Crystal; Symmetry; Case; Functional; ΔHf [eV per atom]
TaFeB; P-62m; no spin; GGA-PBE; -0.6